Calculated properties

r²SCAN predicts that PtIr₂Rh₃ [No. 123] has a colour CIELAB (L*) of 91, a colour CIELAB (a*) of -1, a colour CIELAB (b*) of 2 and a colour CIELAB (C*) of 3.